Simulation summary

RbAu₄In₆ (P-6m2) | r²SCAN | nearest-neighbour Au–In distance: 2.84 Å | nearest-neighbour Rb–In distance: 3.59 Å
Mg₃₀NiVO₃₂ (P4/mmm) | r2SCAN+U | nearest-neighbour Mg–O distance: 2.07 Å | nearest-neighbour Ni–O distance: 2.07 Å | nearest-neighbour V–O distance: 2.13 Å
C₇H₇BF₃KO (Pca2₁) | r2SCAN+rVV10 | nearest-neighbour H–C distance: 1.08 Å | nearest-neighbour C–O distance: 1.36 Å | d_NN(C–C): 1.39 Å | nearest-neighbour B–F distance: 1.42 Å | nearest-neighbour K–F distance: 2.60 Å
Rb₃TiBr₆ (P2₁/c) | r2SCAN+U+rVV10 | nearest-neighbour Ti–Br distance: 2.59 Å | nearest-neighbour Rb–Br distance: 3.27 Å
V₃RhC (C2/m) | r²SCAN | nearest-neighbour V–C distance: 1.94 Å | nearest-neighbour V–Rh distance: 2.52 Å
cubic potassium hexabromoplatinate(IV) | r2SCAN+rVV10 | nearest-neighbour Pt–Br distance: 2.48 Å | nearest-neighbour K–Br distance: 3.62 Å
NdP₃O₉·3H₂O (P-6) | r²SCAN | nearest-neighbour H–O distance: 0.97 Å | nearest-neighbour P–O distance: 1.49 Å | nearest-neighbour Nd–O distance: 2.48 Å
Sr2AuGa4Ge3 (P-4m2) | r²SCAN | nearest-neighbour Ga–Ge distance: 2.55 Å | nearest-neighbour Au–Ga distance: 2.63 Å | nearest-neighbour Sr–Au distance: 3.40 Å
Ac₆AsP₅ (C2/m) | r2SCAN+rVV10 | nearest-neighbour Ac–P distance: 3.13 Å | nearest-neighbour Ac–As distance: 3.18 Å
Ta₆Nb₃Te₂S₃ (P2₁/m) | r²SCAN | nearest-neighbour Nb–S distance: 2.48 Å | nearest-neighbour Ta–S distance: 2.48 Å | d_NN(Ta–Ta): 2.83 Å | nearest-neighbour Ta–Te distance: 2.86 Å
CuPt-ordered Ga₀.₅Al₀.₅As (R3m) | r²SCAN | nearest-neighbour Al–As distance: 2.45 Å | nearest-neighbour Ga–As distance: 2.46 Å
DyIrF₇ (P2₁) | r²SCAN | nearest-neighbour Ir–F distance: 1.92 Å | nearest-neighbour Dy–F distance: 2.14 Å